## ordered Hg0.5Cd0.5Te (#122), temperature: 600, bands: hse06, carriers: holes, doping: 19
phonons at Γ and the response to a field (r²SCAN) results
total (electronic + ionic) dielectric constant passed to AMSET: 16.9
effective POP energy: 13 meV